- FeRuMg2O6 in R3, R3-ordered, unlike-pair fraction 77%: HSE06 (remark: doubtful: it includes the strain energy of another functional's geometry) total energy minus that of the R3 configuration in which 100% of pairs are unlike -153.0 meV per atom